Task: estimate the r2SCAN meta-GGA result for the (001) surface of LaMg4Rh (space group Pmma) (ending in Rh over 2 Mg and, on the other side, ending in Mg over 2 Mg).
Answer: mean surface energy 0.92 J/m² and mean tensile surface stress averaged over directions 0.1 N/m

Task: estimate the r2SCAN meta-GGA result for VRhPt (space group Amm2).
Answer: formation energy -0.51 eV/atom

Task: estimate the r2SCAN+U result for MnSnVF₆ (space group P-31c).
Answer: log moment slope with log volume 0.03 and hydrostatic bulk modulus 65.7 GPa

Task: estimate the r2SCAN meta-GGA result for Zr₂NiPdAu₂In₂ (space group P-4m2).
Answer: nearest neighbours (Zr–Au) 2.83 Å, nearest neighbours (Zr–Ni) 2.83 Å, nearest neighbours (Au–In) 2.85 Å, nearest neighbours (Ni–In) 2.85 Å and nearest neighbours (Pd–In) 2.88 Å

Task: estimate the r2SCAN meta-GGA result for NiAu₄Zn₅ (space group P4/mmm).
Answer: absorption of a small sphere in water (400 to 700 nm) 19 μm²/μm³ and absorption of a small sphere in water (700 to 1350 nm) 2.0 μm²/μm³

Q: What does r2SCAN meta-GGA give for Y₂PtCu₃ (space group Pmm2) (remark: metallic, and in good metals electrons carry most of the heat)?
A: The bulk over shear modulus is 4.78, the longitudinal sound speed is 3.89 km/s, the transverse sound speed is 1.57 km/s, the mean sound speed is 1.78 km/s, the Debye temperature is 200 K and the minimum lattice thermal conductivity is 0.55 W/(m K).

Q: What does r2SCAN with HSE06 band edges give for a substitutional aluminum dopant (Al_C) in cubic diamond (carbon)?
A: The zero phonon line (electron capture at charge 0) is 4.07 eV and the mean phonon energy (electron capture at charge 0) is 147 meV.

Q: What does r2SCAN+rVV10 give for Tl₂MgSnCl₆ (space group P2₁/c)?
A: The energy above hull is 36 meV/atom, the cohesive energy is 3.29 eV/atom, the density is 4.65 g/cm³ and the formation energy with spin-orbit coupling is -1.466 eV/atom.

Task: estimate the PET-OMAD-S (machine-learned potential) result for MgScCuSn (space group F-43m).
Answer: lowest optical phonon at the zone centre (negative if imaginary) 83.56 cm⁻¹

Q: What does HSE06 hybrid DFT give for Al₄CN₂O (space group I-42m) (at a pressure of 3 GPa)?
A: The computed smallest direct gap is 3.625 eV.

Task: estimate the r2SCAN meta-GGA result for CuZn₂ (space group Pnma).
Answer: states at the Fermi level 0.22 per eV per atom

Task: estimate the r2SCAN meta-GGA result for FeCoAs (space group P-62m).
Answer: density 8.44 g/cm³, energy above competing phases 200 meV/atom, cohesive energy 4.11 eV/atom and states at Fermi level 0.28 per eV per atom